Calculated properties

the RPA on formation and cohesion (on r2SCAN's orbitals) predicts that Sc2IrGe2 (C2/m) has a cohesive energy by the RPA of 5.46 eV per atom and a formation energy by the RPA of -0.893 eV per atom.